DFT results

## trigonal NbSnPtS₆ [P3m1], pressure: 4 GPa
LDA results
V/N: 18 A^3/atom